First-principles data

interface between Ti3Mg and Al2O3 / r2SCAN meta-GGA (remark: a learned potential made the glass) / metal work function after separation from the dielectric 3.37 eV / work of adhesion Wad for rigid separation 2.92 J/m2
LaZr3 (P4/mmm) / r2SCAN meta-GGA / E_f 0.1 eV atom⁻¹
Mg2Zn2S3Te (P3m1) / DFT (PBEsol) / C44 15.84 GPa / VRH Poisson's ratio 0.344 / longitudinal sound speed in the polycrystalline material 4.796 km s⁻¹ / vt (polycrystal) 2.341 km s⁻¹ / Debye temperature from elastic constants 275.2 K
film of Ag(110) [Fm-3m] on AgGaSe2(101) [I-42d] / r2SCAN+rVV10 (remark: this method failed a lab check: work of separation) / work of separation (WoS) 1.25 J/m2
AgSe2Cl (P2_1/c) / HSE06 hybrid DFT / calculated minimum direct band gap 2.36 eV / calculated band-gap energy (incl. SOC) 2.29 eV
NaHf2(AsO4)3 (R-3c), molybdenum on the arsenic site (MoAs), in the growth that favours it most / r2SCAN with HSE06 band edges / formation energy for EF in the middle of the band gap 0.25 eV
Sr2Ca3P4 (P2_1/c), CB electrons / HSE06 + spin-orbit coupling / maximum power factor per unit relaxation time (PF/τ) at 300 K 49 ×10¹⁰ W/(m K² s) / maximum power factor per unit relaxation time (PF/τ) at 600 K 73 ×10¹⁰ W/(m K² s) / maximum power factor per unit relaxation time (PF/τ) at 900 K 85 ×10¹⁰ W/(m K² s)
PdCuAg2 (Pmma) / r2SCAN meta-GGA / optical reflectivity R at 450 nm 56 % / optical reflectivity R at 550 nm 62 % / optical reflectivity R at 633 nm 64 % / optical reflectivity R at 650 nm 65 %
In4Ga2P3As3 (P3m1), at 3 GPa / DFT (PBEsol) / volume per atom 24 Å^3/atom
Ba2HfS2Se2 (I4/mmm), (001) surface, 16.2 Å film / PET-OMat-S (machine-learned potential) / E_surf 0.2 J/m2
BaRh2Sb (R-3m) / r2SCAN+rVV10 / electric field gradient (EFG) Vzz at antimony nuclei 8.41 ×10²¹ V/m² / Sb-site field-gradient asymmetry parameter 0.00 / absolute value of eQV_zz/h at the antimony nucleus 110 MHz / max. NQR freq. (Sb) 33.1 MHz
Ba3Sc2F12 (P4/mbm) / r2SCAN+U ΔSCF, scaled to measurement / estimated E_abs (Ce³⁺, lowest 4f→5d) 4.21 eV
BaZn5 (Cmcm), (001) surface, ending in 2 Zn over BaZn3 / r2SCAN meta-GGA / E_vac − EF 3.7 eV
CsClF4 (I4/mcm) / HSE06 hybrid DFT / calculated minimum direct band gap 5.71 eV / calculated band-gap energy (incl. SOC) 5.57 eV
AgGaSnS4(105) surface (I-4) / r2SCAN+rVV10 / E_surf 0.6 J/m2
Sc5In3N8 (Pmmm) / DFT (PBEsol) / calculated lowest direct band-gap energy E_dir 0.749 eV